Computed values

DFT-r2SCAN gives As4BeCdSi2 in I-4 a longitudinal e_max of 0.11 C/m², a max. longitudinal piezo coefficient d of 1.0 pC/N, a maximum shear piezoelectric charge constant of 2.6 pC/N, a magnitude of the hydrostatic piezoelectric coefficient dh of 0.0 pC/N, a largest longitudinal piezoelectric voltage constant of 8.8 mV m/N and a largest electromechanical coupling k_t² of 0.1 %.

r2SCAN+U+rVV10 and HSE06 gives NH4FePO4·H2O in Pc a longitudinal e_max of 0.44 C/m², a max. longitudinal piezo coefficient d of 5.8 pC/N, a maximum shear piezoelectric charge constant of 15.1 pC/N, a largest longitudinal piezoelectric voltage constant of 72.5 mV m/N, a largest electromechanical coupling k_t² of 2.3 % and a maximum effective transverse piezoelectric stress constant of a clamped thin film of 0.41 C/m².